- MgSn(PO4)2 (C2/m): DFT-r2SCAN electronic dielectric constant 2.89, ionic permittivity 4.99, refractive index n 1.70, birefringence 0.034, reflectivity below the band gap 0.067, electronic polarizability 12.6 Å³ per formula unit
- Ag4Zn3 (I4/mmm, tetragonal): DFT-r2SCAN ΔEf -0.03 eV atom⁻¹
- Pb3SnS4 (P4/mmm, tetragonal): DFT-r2SCAN ΔEf -0.62 eV atom⁻¹
- Y2IrAl3 (P6_3/mmc, hexagonal): DFT-r2SCAN log-log slope of magnetic moment versus volume 1.10, bulk modulus −V(∂P/∂V) 111 GPa
- Zr4Fe2Pd2Bi3Sb (C2), on the lattice of Zr4Fe2Ni2Bi3Sb: PET-OMat-S (machine-learned potential) (remark: without LO-TO splitting) top zone-centre optical mode 256 1/cm
- Y4Ga12Sn (Im-3m, cubic): DFT-r2SCAN real part of the dielectric function at 633 nm -17, imaginary part of the relative permittivity at 633 nm 32
- TiWP2 (Imm2, orthorhombic): DFT-r2SCAN average QTAIM charge of Ti 1.46 e, average QTAIM charge of W 0.81 e, average QTAIM charge of P -1.14 e
- Sc2Pd3Zn2 (C2/m, monoclinic): DFT-r2SCAN ΔEf -0.74 eV atom⁻¹
- HfMnC (P-62m, hexagonal): PBEsol+DMFT long-time d-shell moment in the paramagnet (maximum over sites) 0.306 μB, largest instantaneous d-shell moment m_inst 1.839 μB, quasiparticle mass renormalization 1.337
- C7H6CuIN4 (C2, monoclinic): r2SCAN+rVV10 ∂Eg/∂p 48.0 meV/GPa, calculated bandgap volume deformation potential αV -0.77 eV, calculated change in the smallest direct energy gap per unit volumetric strain -0.34 eV, bulk modulus −V(∂P/∂V) 16.1 GPa
- AuSn2P (R-3m): DFT-r2SCAN ΔEf -0.06 eV atom⁻¹
- amorphous C74H26 (mass density 2.023 g cm⁻³): r2SCAN+rVV10 (remark: a learned potential made the glass; this method failed its lab check; its conductivities tend to be low) harmonic Allen-Feldman heat conductivity at 300 K 1.29 W/(m·K), thermal diffusivity α at 300 K 0.726 mm²/s
- Sr2Co2ScN3 (C2/m, monoclinic): DFT-r2SCAN volume per atom 16.0 Å³/atom
- CrCuTe4 (P2/m, monoclinic), -1.5% biaxial strain parallel to (100): r2SCAN+rVV10 total magnetic moment per atom 0.47 Bohr magnetons per atom
- bcc chromium(110) on cubic magnesium aluminate (110): r2SCAN+rVV10 (remark: this method failed a lab check: work of separation) ideal work of separation 1.86 J/m²
- Eu5Rh2 (C2/c): DFT-r2SCAN average Bader volume per Eu atom 26.7 Å³, average Bader volume per Rh atom 36.3 Å³
- Mg30CrVO32 (P4/mmm, tetragonal): DFT-HSE06 highest Cr on-site moment magnitude within atom-centered spheres 3.12 μB, highest V on-site moment magnitude within atom-centered spheres 2.23 μB
- Ba2RuIrSi2 (P-4m2, tetragonal): r2SCAN+rVV10 calculated VBM–CBM gap 0.00 eV
- YPd3Ge2 (C2/m): DFT-r2SCAN resistivity × MFP, worst axis 27.0 ×10⁻¹⁶ Ω m²
- Cs4(SH)2Se (I4/mmm, tetragonal): r2SCAN+rVV10 electron effective mass 0.53 m0
- CaPdSb (Pnma, orthorhombic): DFT-r2SCAN (remark: metallic, and in good metals electrons carry most of the heat) bulk-to-shear modulus ratio 2.18, longitudinal sound velocity 4.34 km s⁻¹, transverse sound velocity 2.32 km s⁻¹, mean sound velocity vm 2.59 km s⁻¹, characteristic Debye temperature Θ 272 K, minimum lattice thermal conductivity κ_min 0.62 W/(m·K)
- MgCu4P3 (P4/mmm, tetragonal): DFT-r2SCAN principal EFG component Vzz at the Mg site -0.32 ×10²¹ V/m², EFG asymmetry parameter η at the Mg site 0.00, unsigned quadrupole coupling constant (QCC) of Mg 1.53 MHz, highest ν_NQR(Mg) 0.460 MHz, principal EFG component Vzz at the Cu site 1.25 ×10²¹ V/m², EFG asymmetry parameter η at the Cu site 0.95
- KNa4Ag3F12 (Im-3, cubic): DFT-r2SCAN log-log slope of magnetic moment versus volume 0.04, bulk modulus −V(∂P/∂V) 44.3 GPa
- NiPtS2Cl2 (R-3m, rhombohedral): DFT-HSE06 calculated VBM–CBM gap 2.55 eV
- La4MgAgZn2 (R-3m, rhombohedral): DFT-r2SCAN volume per atom 27.9 Å³/atom
- RbBO2 (R-3c, rhombohedral), hole carriers: r2SCAN + spin-orbit coupling (remark: The holes are so heavy that they may hop rather than move in bands, which the calculation assumes) thermopower S with 1e+18 carriers/cm³ at 900 K 803 uV/K, thermopower S with 1e+19 carriers/cm³ at 900 K 604 uV/K, thermopower S with 1e+20 carriers/cm³ at 900 K 406 uV/K, thermopower S with 1e+21 carriers/cm³ at 900 K 202 uV/K
- Sc3AlGeO8 (Cm, monoclinic): DFT-HSE06 calculated VBM–CBM gap 5.21 eV
- Ba2AlNbO6 (Fm-3m, cubic): DFT-PBEsol wavenumber of the lowest-lying optical phonon at the Brillouin zone centre (negative if imaginary) 134.2 1/cm, ε∞ (isotropic average) 4.947, long-wavelength index of refraction (isotropic average) 2.224, optical anisotropy Δn (ne − no) 0.000
- Zr6BI12 (R-3, rhombohedral): r2SCAN+rVV10 modulus of elasticity in shear 17.6 GPa, elastic modulus (E) 41.7 GPa, Poisson's ratio (μ) 0.18, calculated density 5.58 g/cm^3, bulk modulus −V(∂P/∂V) 21.6 GPa, universal anisotropy index A^U 0.13
- MAX-phase Ti2GaN(0001) on antifluorite sodium oxide (111): r2SCAN+rVV10 shortest interatomic distance across the interface 3.17 angstrom, dipole potential step across the interface 2.14 eV
- Pt2CuB2 (I4/mmm, tetragonal): DFT-r2SCAN L* value 78, CIE 1976 a* coordinate -3, yellowness (b*) 0.00, C* 3
- Mg2In2O5 (Cmcm, orthorhombic): DFT-HSE06 calculated VBM–CBM gap 3.54 eV